First-principles data

crystal & symmetry & method & remark & enthalpy of formation [eV per atom] \\
\hline
ZnSn$_2$Mg$_3$O$_6$ & Pm & LDA & doubtful: it includes the strain energy of another functional's geometry & -2.22 \\